First-principles data

amorphous La63Zr16Hf12Ti9 oxide was studied in r²SCAN+rVV10 (remark: a learned potential made the glass), where its Cahill-Pohl minimum thermal conductivity at 300 K equals 0.80 W/m·K, its Cahill-Pohl minimum thermal conductivity at high temperature equals 0.88 W/m·K, its longitudinal speed of sound equals 4.79 km s⁻¹ and its transverse sound velocity equals 2.44 km s⁻¹. Within r²SCAN+rVV10, a-Sn20.5Mg9.8Ga7.6O62.1 (remark: a learned potential made the glass) is found to have a Cahill-Pohl minimum thermal conductivity at 300 K of 1.0 W/m·K, a Cahill-Pohl minimum thermal conductivity at high temperature of 1.2 W/m·K, a longitudinal speed of sound of 5.45 km s⁻¹ and a transverse sound velocity of 2.85 km s⁻¹.